Computed values

Mn$_{2}$Mo$_{4}$C (space group Fd$\bar{3}$m)
functional: GGA-PBE
unit-cell volume: 1465 Å³
number of atoms in the cell: 112

Cd16ReSi15N32 (space group P1)
functional: r2SCAN meta-GGA
cell volume (64 atoms): 771.2 Å³

Co$_{2}$FeS$_{4}$ (space group C2/m)
functional: r2SCAN meta-GGA
remark: doubtful: it relaxed to a cell whose proportions differ from the given one's by over 8%
cell volume: 207.3 Å³
number of atoms in the cell: 14

InNi$_{2}$ (space group Fd$\bar{3}$m)
functional: DFT-LDA
cell volume: 311.3 Å³
number of atoms in the cell: 24

ZrICl$_{4}$ (space group C2/c)
functional: optB86b-vdW
volume of the unit cell (24 atoms): 749.0 Å³

AlGa$_{2}$N$_{3}$ (space group P3m1)
functional: GGA-PBE
volume of the unit cell: 68.28 Å³
number of formula units Z: 1
volume per atom: 11.38 Å³

B2 RuZr
functional: r2SCAN+D4
unit cell volume: 34.44 Å³
number of formula units Z: 1

Sn$_{4}$P$_{3}$O$_{12}$ (space group R3c)
functional: r2SCAN meta-GGA
volume of the unit cell (hexagonal axes, 114 atoms): 1956 Å³